Calculated properties

PET-MAD-S 1.6+D3(BJ) (machine-learned potential) predicts that triclinic SiGeTe₂I₂ (P1̄) has a polycrystalline shear modulus in the Voigt-Reuss-Hill approximation of 9.38 GPa, a Young's modulus E in the Hill approximation of 23.36 GPa, a largest normal-mode wavenumber at the simulation cell's Brillouin-zone center of 408.8 cm-1, an excess enthalpy over a mechanical mixture of C2/m SiTeI and C2/m GeTeI of -0.216 meV atom⁻¹ and a νH of 0.244. PET-MAD-S 1.6 (machine-learned potential) gives cubic ScAlF₆ (Fm3̄m) a polycrystalline shear modulus in the Voigt-Reuss-Hill approximation of 55.01 GPa, a Young's modulus E in the Hill approximation of 141.3 GPa, a c11 of 279.2 GPa, a c12 of 24.38 GPa, a c44 of 28.84 GPa and a νH of 0.284. SevenNet-0 (machine-learned potential) gives Mg2ZrSnN4 (P2/m) a polycrystalline shear modulus in the Voigt-Reuss-Hill approximation of 70.02 GPa, a Young's modulus E in the Hill approximation of 184.8 GPa, a νH of 0.320, a polycrystalline longitudinal sound velocity of 6.879 km/s, a polycrystalline transverse sound velocity of 3.541 km/s and a Debye temperature from elastic constants of 520.1 K. optB88-vdW predicts that monoclinic RbKAuAs (P2₁/m) has a polycrystalline shear modulus in the Voigt-Reuss-Hill approximation of 9.92 GPa, a Young's modulus E in the Hill approximation of 25.84 GPa, a νH of 0.303, a polycrystalline longitudinal sound velocity of 2.585 km/s and a polycrystalline transverse sound velocity of 1.375 km/s. SevenNet-0 (machine-learned potential) gives rhombohedral PbRuF₆ (R3̄) a polycrystalline shear modulus in the Voigt-Reuss-Hill approximation of 8.17 GPa, a Young's modulus E in the Hill approximation of 18.96 GPa, a c11 of 17.31 GPa, a c12 of -0.88 GPa, a c13 of 9.00 GPa and a c33 of 24.90 GPa. MACE-MPA-0 (machine-learned potential) predicts that Ca2Pt3Si (R-3m) has a polycrystalline shear modulus in the Voigt-Reuss-Hill approximation of 54.26 GPa, a Young's modulus E in the Hill approximation of 141.7 GPa, a c11 of 208.9 GPa, a c12 of 73.60 GPa, a c13 of 73.95 GPa and a c33 of 231.1 GPa. PBEsol predicts that PdGeS (Pca21) has a polycrystalline shear modulus in the Voigt-Reuss-Hill approximation of 62.91 GPa, a Young's modulus E in the Hill approximation of 162.2 GPa, an optical transition energy (median) of 2.213 eV, a νH of 0.289 and a polycrystalline longitudinal sound velocity of 5.519 km/s. PET-OMAD-S (machine-learned potential) predicts that tetragonal Na₄Zn (I4/mmm) has a polycrystalline shear modulus in the Voigt-Reuss-Hill approximation of 4.86 GPa, a Young's modulus E in the Hill approximation of 12.64 GPa, a c11 of 15.99 GPa, a c12 of 5.94 GPa, a c13 of 9.26 GPa and a c33 of 13.46 GPa. PET-OMAD-S (machine-learned potential) predicts that Cu2HgGeS2Se2 (Fmm2) has a polycrystalline shear modulus in the Voigt-Reuss-Hill approximation of 22.78 GPa, a Young's modulus E in the Hill approximation of 61.53 GPa, a νH of 0.350, a polycrystalline longitudinal sound velocity of 4.012 km/s, a polycrystalline transverse sound velocity of 1.925 km/s and a Debye temperature from elastic constants of 233.5 K. PBEsol predicts that ScGaAl2N4 (Pmm2) has a polycrystalline shear modulus in the Voigt-Reuss-Hill approximation of 78.53 GPa, a Young's modulus E in the Hill approximation of 205.8 GPa, a νH of 0.310, a polycrystalline longitudinal sound velocity of 8.427 km/s and a polycrystalline transverse sound velocity of 4.418 km/s. MACE-MPA-0 (machine-learned potential) gives orthorhombic Fe₂InB₂ (Cmmm) (remark: not the ground state) a polycrystalline shear modulus in the Voigt-Reuss-Hill approximation of 88.69 GPa, a Young's modulus E in the Hill approximation of 224.7 GPa, a νH of 0.267, a polycrystalline longitudinal sound velocity of 5.923 km/s, a polycrystalline transverse sound velocity of 3.341 km/s and a Debye temperature from elastic constants of 507.4 K. PBEsol predicts that Mg3Mn2HgTe6 (P3m1) (remark: not the ground state) has a polycrystalline shear modulus in the Voigt-Reuss-Hill approximation of 11.18 GPa, a Young's modulus E in the Hill approximation of 30.65 GPa, a c11 of 56.60 GPa, a c12 of 34.66 GPa, a c13 of 28.41 GPa and a c33 of 59.74 GPa.